First-principles data

Q: What does DFT (r2SCAN) give for cubic Ca₃Ru₄Ga₄ in I4̄3m?
A: The real part ε1 of the complex permittivity for 633 nm light is -7.2 and the imaginary part of the dielectric constant at a wavelength of 633 nm is 13.

Q: What does DFT (r2SCAN) give for hexagonal Y₃PdAl₃Ge₂ in P6̄2m?
A: The real part ε1 of the complex permittivity for 633 nm light is 6.2 and the imaginary part of the dielectric constant at a wavelength of 633 nm is 21.

Q: What does DFT (r2SCAN) give for cubic RbTe₂O₆ in Fd3̄m?
A: The real part ε1 of the complex permittivity for 633 nm light is -0.46 and the imaginary part of the dielectric constant at a wavelength of 633 nm is 0.75.

Q: What does DFT (r2SCAN) give for orthorhombic TaNiRuRh in Pmmm?
A: The real part ε1 of the complex permittivity for 633 nm light is 13 and the imaginary part of the dielectric constant at a wavelength of 633 nm is 40.

Q: What does DFT (r2SCAN) give for monoclinic Sr₂ZnGa₂ in C2/m?
A: The real part ε1 of the complex permittivity for 633 nm light is -1.1 and the imaginary part of the dielectric constant at a wavelength of 633 nm is 16.

Task: estimate the DFT (r2SCAN) result for tetragonal Y₂RuIr₃P₄ in P4̄m2.
Answer: real part ε1 of the complex permittivity for 633 nm light 5.8 and imaginary part of the dielectric constant at a wavelength of 633 nm 15

Q: What does DFT (r2SCAN) give for Mg2Ag5Ga in Pbam?
A: The real part ε1 of the complex permittivity for 633 nm light is -18 and the imaginary part of the dielectric constant at a wavelength of 633 nm is 15.

Q: What does DFT (r2SCAN) give for tetragonal Nb₅Pd₄Si₄ in I4/m?
A: The real part ε1 of the complex permittivity for 633 nm light is 0.69 and the imaginary part of the dielectric constant at a wavelength of 633 nm is 21.

Q: What does DFT (r2SCAN) give for tetragonal MgNiRh₄In₂ in P4/mmm?
A: The real part ε1 of the complex permittivity for 633 nm light is -3.5 and the imaginary part of the dielectric constant at a wavelength of 633 nm is 24.

Q: What does DFT (r2SCAN) give for Y2CuAgGa2 in P3m1?
A: The real part ε1 of the complex permittivity for 633 nm light is -6.7 and the imaginary part of the dielectric constant at a wavelength of 633 nm is 15.

Q: What does r²SCAN+rVV10 give for monoclinic Ba₂CuAs₂ in C2/m?
A: The real part ε1 of the complex permittivity for 633 nm light is 12 and the imaginary part of the dielectric constant at a wavelength of 633 nm is 12.

Q: What does DFT (r2SCAN) give for Sr8Pt2Au3 in Cmmm?
A: The real part ε1 of the complex permittivity for 633 nm light is -7.9 and the imaginary part of the dielectric constant at a wavelength of 633 nm is 8.3.

Task: estimate the DFT (r2SCAN) result for monoclinic CaSc₂Zr₃N₆ in C2/m.
Answer: real part ε1 of the complex permittivity for 633 nm light 0.02 and imaginary part of the dielectric constant at a wavelength of 633 nm 0.76

Task: estimate the DFT (r2SCAN) result for cubic BaIrGe in P2₁3.
Answer: real part ε1 of the complex permittivity for 633 nm light 7.4 and imaginary part of the dielectric constant at a wavelength of 633 nm 17

Task: estimate the r²SCAN+rVV10 result for rhombohedral Y₈BiSb₃Te₄ in R3̄m.
Answer: real part ε1 of the complex permittivity for 633 nm light 7.4 and imaginary part of the dielectric constant at a wavelength of 633 nm 4.6

Q: What does DFT (r2SCAN) give for monoclinic La₂Ir₂Zn₃ in C2/m?
A: The real part ε1 of the complex permittivity for 633 nm light is 2.7 and the imaginary part of the dielectric constant at a wavelength of 633 nm is 18.

Task: estimate the DFT (r2SCAN) result for NbAuGa2 in P4/mmm.
Answer: real part ε1 of the complex permittivity for 633 nm light 8.4 and imaginary part of the dielectric constant at a wavelength of 633 nm 17

Q: What does DFT (r2SCAN) give for CaNiAl in Pnma?
A: The real part ε1 of the complex permittivity for 633 nm light is -5.0 and the imaginary part of the dielectric constant at a wavelength of 633 nm is 16.

Task: estimate the DFT (r2SCAN) result for cubic Y₄CoGa₁₂ in Im3̄m.
Answer: real part ε1 of the complex permittivity for 633 nm light -1.1 and imaginary part of the dielectric constant at a wavelength of 633 nm 29

Task: estimate the DFT (r2SCAN) result for NbPd6In in P4/mmm.
Answer: real part ε1 of the complex permittivity for 633 nm light 7.9 and imaginary part of the dielectric constant at a wavelength of 633 nm 41

Task: estimate the DFT (r2SCAN) result for tetragonal HfZrV₂As₂ in I4mm.
Answer: real part ε1 of the complex permittivity for 633 nm light 4.5 and imaginary part of the dielectric constant at a wavelength of 633 nm 25

Q: What does DFT (r2SCAN) give for orthorhombic Zn₄In in Cmcm?
A: The real part ε1 of the complex permittivity for 633 nm light is -41 and the imaginary part of the dielectric constant at a wavelength of 633 nm is 27.

Q: What does DFT (r2SCAN) give for Mg4RhPd3 in R-3m?
A: The real part ε1 of the complex permittivity for 633 nm light is -8.2 and the imaginary part of the dielectric constant at a wavelength of 633 nm is 15.

Task: estimate the DFT (r2SCAN) result for Cu3Au3Ga2 in R32.
Answer: real part ε1 of the complex permittivity for 633 nm light -18 and imaginary part of the dielectric constant at a wavelength of 633 nm 30